First-principles data

| Crystal | Space group | Method | Remark | Magnetic moment [μB per formula unit] |
|---|---|---|---|---|
| Mg5Au4Zn4 | I4/m | r²SCAN | - | 0.00 |
| CuCrF6 | P312 | r²SCAN+U | - | 1.00 |
| Mo3N2 | R-3m | r²SCAN | - | 0.00 |
| SrFeF6 | R-3 | r²SCAN | doubtful: two programs disagree under PBEsol; another spin order may be lower | 4.0 |
| BaBiTeS2 | Pm | r²SCAN+rVV10 | - | 0.00 |
| CsTlSiS3 | C2/m | r²SCAN+rVV10 | - | 0.00 |
| Cu2CrSnS4 | P-42m | r²SCAN | another spin order may be lower | 3.99 |
| MnPd2Al4 | R-3m | GGA-PBEsol | other calculations of this phase find no net moment | 1.87 |
| NaYCr3O8 | P3m1 | PBE+U | another spin order may be lower | 6.01 |
| MgHf2ZnAl8 | Imm2 | r²SCAN | - | 0.00 |
| Sc2Sb3Te3Br9 | P31m | r²SCAN+rVV10 | - | 0.00 |
| RuPtNi2Ge2 | P4mm | LDA | - | 0.00 |
| NaCo3B | P6/mmm | GGA-PBE | another spin order may be lower | 3.12 |
| MgMnF6 | P312 | PBEsol+SOC | another spin order may be lower | 3.00 |
| Co3Ni3Pt2 | R3m | BEEF-vdW | another spin order may be lower | 8.14 |
| Al31VO48 | R3 | r²SCAN | the magnetic order is undecided | 2.00 |
| LaHgCd | P63/mmc | r²SCAN+rVV10 | the magnetic order is undecided | 0.25 |
| PrPdGeSi | Cmcm | r²SCAN | 4f moments left out | 0.00 |
| CaP5 | P21/m | GGA-PBEsol | - | 0.00 |
| Cs3CuO3 | C2/m | r²SCAN+U | - | 0.00 |
| CsPbInSe3 | Cmcm | GGA-PBE | - | 0.00 |
| Ca2ZrO3 | I4/mmm | r²SCAN | - | 0.00 |
| BaAgInSe3 | Cmcm | r²SCAN+rVV10 | - | 0.00 |
| C28H32MnN10O8 | P-1 | r²SCAN+rVV10 | - | 5.00 |
| α-cobalt sulfate | - | r²SCAN+U | - | 0.00 |
| Ag2CoPb | Fm-3m | GGA-PBE | not the ground state | 1.53 |
| Ta3Se4 | P63/m | r²SCAN | - | 0.00 |
| La3Lu2Ge3 | P63/mcm | r²SCAN | - | 2.14 |
| BaCo3Ir4O12 | Im-3 | PBE+U | another spin order may be lower | 5.22 |
| terbium trihydride | Pmmn | r²SCAN | 4f moments left out | 0.00 |
| MgPd2Sn | Fm-3m | r²SCAN | - | 0.00 |
| Fe11O16 | P63mc | r²SCAN+U | - | 14.00 |